Calculated properties

HSE06 + SOC predicts that free holes in In2GeSe (I-42d, tetragonal) has a thermopower S with 1e+18 carriers/cm³ at 600 K of 458 μV K⁻¹, a thermopower S with 1e+19 carriers/cm³ at 600 K of 456 μV K⁻¹, a thermopower S with 1e+20 carriers/cm³ at 600 K of 268 μV K⁻¹ and a thermopower S with 1e+21 carriers/cm³ at 600 K of 108 μV K⁻¹. r²SCAN + SOC gives negative charge carriers (e⁻) in Hg2GeSiAs4 (I-4, tetragonal) (remark: The undoped crystal's own electrons and holes change the coefficient by 10 μV/K or more up to 10¹⁸ per cm³ at 300 K, up to 10¹⁸ at 600 K and up to 10¹⁹ at 900 K, and the second set's often at heavier doping and lower temperature too. Those values hang on the gap, and on giving electrons and holes the same relaxation time. r2SCAN usually makes a gap too narrow) a thermopower S with 1e+18 carriers/cm³ at 600 K of -55 μV K⁻¹ and a thermopower S with 1e+19 carriers/cm³ at 600 K of -75 μV K⁻¹. r²SCAN + SOC predicts that negative charge carriers (e⁻) in sulvanite-type copper tantalum telluride (remark: The undoped crystal's own electrons and holes change the coefficient by 10 μV/K or more up to 10¹⁸ per cm³ at 900 K, and the second set's often at heavier doping and lower temperature too. Those values hang on the gap, and on giving electrons and holes the same relaxation time. r2SCAN usually makes a gap too narrow. HSE06 gives these bands a gap of 1.58 eV) has a thermopower S with 1e+18 carriers/cm³ at 600 K of -693 μV K⁻¹, a thermopower S with 1e+19 carriers/cm³ at 600 K of -495 μV K⁻¹, a thermopower S with 1e+20 carriers/cm³ at 600 K of -298 μV K⁻¹ and a thermopower S with 1e+21 carriers/cm³ at 600 K of -112 μV K⁻¹. r²SCAN + SOC predicts that negative charge carriers (e⁻) in SrPt4P6 (C2/c, monoclinic) (remark: The undoped crystal's own electrons and holes change the coefficient by 10 μV/K or more up to 10¹⁸ per cm³ at 600 K and up to 10¹⁹ at 900 K, and the second set's often at heavier doping and lower temperature too. Those values hang on the gap, and on giving electrons and holes the same relaxation time. r2SCAN usually makes a gap too narrow. HSE06 gives these bands a gap of 0.84 eV) has a thermopower S with 1e+18 carriers/cm³ at 600 K of -460 μV K⁻¹, a thermopower S with 1e+19 carriers/cm³ at 600 K of -325 μV K⁻¹, a thermopower S with 1e+20 carriers/cm³ at 600 K of -151 μV K⁻¹ and a thermopower S with 1e+21 carriers/cm³ at 600 K of -53 μV K⁻¹. r²SCAN + SOC gives negative charge carriers (e⁻) in Ba2ZnO3 (C2/c, monoclinic) a thermopower S with 1e+18 carriers/cm³ at 600 K of -472 μV K⁻¹, a thermopower S with 1e+19 carriers/cm³ at 600 K of -277 μV K⁻¹ and a thermopower S with 1e+20 carriers/cm³ at 600 K of -110 μV K⁻¹. HSE06 + SOC predicts that electrons in Sr3Ga3Ge2NbO14 (P321) has a thermopower S with 1e+18 carriers/cm³ at 600 K of -611 μV K⁻¹, a thermopower S with 1e+19 carriers/cm³ at 600 K of -414 μV K⁻¹, a thermopower S with 1e+20 carriers/cm³ at 600 K of -230 μV K⁻¹ and a thermopower S with 1e+21 carriers/cm³ at 600 K of -84 μV K⁻¹. r²SCAN + SOC predicts that free holes in h-magnesium oxide has a thermopower S with 1e+18 carriers/cm³ at 600 K of 625 μV K⁻¹, a thermopower S with 1e+19 carriers/cm³ at 600 K of 428 μV K⁻¹, a thermopower S with 1e+20 carriers/cm³ at 600 K of 239 μV K⁻¹ and a thermopower S with 1e+21 carriers/cm³ at 600 K of 115 μV K⁻¹. HSE06 + SOC gives electrons in Cd2SeS (P-4m2) a thermopower S with 1e+18 carriers/cm³ at 600 K of -335 μV K⁻¹, a thermopower S with 1e+19 carriers/cm³ at 600 K of -155 μV K⁻¹ and a thermopower S with 1e+20 carriers/cm³ at 600 K of -48 μV K⁻¹. r²SCAN + SOC predicts that holes in hexagonal Li3P (P63/mmc) (remark: The undoped crystal's own electrons and holes change the coefficient by 10 μV/K or more up to 10¹⁸ per cm³ at 900 K, and the second set's often at heavier doping and lower temperature too. Those values hang on the gap, and on giving electrons and holes the same relaxation time. r2SCAN usually makes a gap too narrow. HSE06 gives these bands a gap of 1.28 eV) has a thermopower S with 1e+18 carriers/cm³ at 600 K of 665 μV K⁻¹, a thermopower S with 1e+19 carriers/cm³ at 600 K of 467 μV K⁻¹, a thermopower S with 1e+20 carriers/cm³ at 600 K of 271 μV K⁻¹ and a thermopower S with 1e+21 carriers/cm³ at 600 K of 99 μV K⁻¹. HSE06 + SOC gives free holes in silver thiophosphate (P-43n, cubic) a thermopower S with 1e+18 carriers/cm³ at 600 K of 709 μV K⁻¹, a thermopower S with 1e+19 carriers/cm³ at 600 K of 511 μV K⁻¹, a thermopower S with 1e+20 carriers/cm³ at 600 K of 315 μV K⁻¹ and a thermopower S with 1e+21 carriers/cm³ at 600 K of 134 μV K⁻¹. r²SCAN + SOC predicts that free holes in SrAl2Ge2O8 (P-3, trigonal) (remark: The holes are so heavy that they may hop rather than move in bands, which the calculation assumes) has a thermopower S with 1e+18 carriers/cm³ at 600 K of 814 μV K⁻¹, a thermopower S with 1e+19 carriers/cm³ at 600 K of 616 μV K⁻¹, a thermopower S with 1e+20 carriers/cm³ at 600 K of 417 μV K⁻¹ and a thermopower S with 1e+21 carriers/cm³ at 600 K of 218 μV K⁻¹. r²SCAN + SOC predicts that free holes in In7GeIrO8 (F-43m, cubic) (remark: The undoped crystal's own electrons and holes change the coefficient by 10 μV/K or more up to 10¹⁸ per cm³ at 600 K and up to 10²⁰ at 900 K, and the second set's often at heavier doping and lower temperature too. Those values, of which some even have their sign reversed, hang on the gap, and on giving electrons and holes the same relaxation time. r2SCAN usually makes a gap too narrow. HSE06 gives these bands a gap of 1.29 eV; The holes are so heavy that they may hop rather than move in bands, which the calculation assumes) has a thermopower S with 1e+18 carriers/cm³ at 600 K of 320 μV K⁻¹, a thermopower S with 1e+19 carriers/cm³ at 600 K of 599 μV K⁻¹, a thermopower S with 1e+20 carriers/cm³ at 600 K of 408 μV K⁻¹ and a thermopower S with 1e+21 carriers/cm³ at 600 K of 205 μV K⁻¹. r²SCAN + SOC gives free holes in CaZnTi2O6 (C2/c, monoclinic) a thermopower S with 1e+18 carriers/cm³ at 600 K of 758 μV K⁻¹, a thermopower S with 1e+19 carriers/cm³ at 600 K of 560 μV K⁻¹, a thermopower S with 1e+20 carriers/cm³ at 600 K of 362 μV K⁻¹ and a thermopower S with 1e+21 carriers/cm³ at 600 K of 174 μV K⁻¹. r²SCAN + SOC predicts that negative charge carriers (e⁻) in CuInZrS3 (Cmcm, orthorhombic) (remark: The undoped crystal's own electrons and holes change the coefficient by 10 μV/K or more up to 10¹⁸ per cm³ at 600 K and up to 10¹⁹ at 900 K, and the second set's often at heavier doping and lower temperature too. Those values hang on the gap, and on giving electrons and holes the same relaxation time. r2SCAN usually makes a gap too narrow. HSE06 gives these bands a gap of 1.14 eV) has a thermopower S with 1e+18 carriers/cm³ at 600 K of -635 μV K⁻¹, a thermopower S with 1e+19 carriers/cm³ at 600 K of -472 μV K⁻¹, a thermopower S with 1e+20 carriers/cm³ at 600 K of -278 μV K⁻¹ and a thermopower S with 1e+21 carriers/cm³ at 600 K of -97 μV K⁻¹. r²SCAN + SOC predicts that electrons in Ag4HfTe4 (I-42m) has a thermopower S with 1e+18 carriers/cm³ at 600 K of -677 μV K⁻¹, a thermopower S with 1e+19 carriers/cm³ at 600 K of -479 μV K⁻¹, a thermopower S with 1e+20 carriers/cm³ at 600 K of -283 μV K⁻¹ and a thermopower S with 1e+21 carriers/cm³ at 600 K of -103 μV K⁻¹. HSE06 + SOC gives free holes in CuS2F (C222_1, orthorhombic) a thermopower S with 1e+18 carriers/cm³ at 600 K of -3 μV K⁻¹, a thermopower S with 1e+19 carriers/cm³ at 600 K of -3 μV K⁻¹, a thermopower S with 1e+20 carriers/cm³ at 600 K of -2 μV K⁻¹ and a thermopower S with 1e+21 carriers/cm³ at 600 K of 10 μV K⁻¹.